{"compound": "SrGeTe2", "space_group": "R-3m", "method": "DFT (PBEsol)", "volume per atom [Å³ per atom]": 31.0}
{"compound": "ordered Cd0.375Hg0.25Zn0.375S", "space_group": "P3m1", "method": "DFT (PBEsol)", "volume per atom [Å³ per atom]": 22.7}